Computed values

DFT (r2SCAN) gives tetragonal silver(I) telluride (Ag2Te) [P4/nmm] a unit cell volume (Z = 2) of 135.6 Å³.
DFT (r2SCAN) gives TaVGe2 [C2/c] a unit cell volume of 1005 Å³ and a number of formula units Z of 16.
PET-OMat-S (machine-learned potential) gives tetragonal magnesium cobalt nickel carbide MgCoNi2C [P4/mmm] a unit cell volume (5 atoms) of 54.62 Å³ and a volume per atom of 10.92 Å³.
hybrid DFT (HSE06) predicts that Ba2LaVO6 [Fm-3m] has a cell volume V (40 atoms) of 602.3 Å³.
OFR2 predicts that CaTiPb2O6 [F-43m] has a conventional cell volume (40 atoms) of 529.7 Å³ and a volume per atom of 13.24 Å³.
SevenNet-0 (machine-learned potential) predicts that rhombohedral silver tantalum niobium oxide Ag2TaNbO6 [R3] has a volume of the unit cell (hexagonal axes) of 380.9 Å³ and a number of formula units Z of 3.
revTPSS gives β-trimagnesium diarsenide a cell volume of 106.3 Å³ and a number of formula units Z of 1.
HSE12 gives AlN [Fm-3m] a volume of the conventional unit cell (Z = 4) of 64.87 Å³ and a volume per atom of 8.108 Å³.
rSCAN gives BaAl2ZrO6 [I-42m] a unit cell volume of 215.5 Å³, a number of atoms in the cell of 20 and a volume per atom of 10.77 Å³.
DFT-PBEsol gives tetragonal sodium cadmium gallium oxide NaCd2GaO4 [I-42m] a volume of the conventional unit cell of 233.8 Å³, a number of atoms in the cell of 16 and a volume per atom of 14.61 Å³.
DFT-PBEsol predicts that triclinic nickel tin arsenide Ni8SnAs2 [P-1] has a unit cell volume of 132.5 Å³ and a number of atoms in the cell of 11.
hybrid DFT (HSE06) predicts that CdHgSeTe [R3m] has a volume of the unit cell (hexagonal axes) of 773.7 Å³ and a number of formula units Z of 6.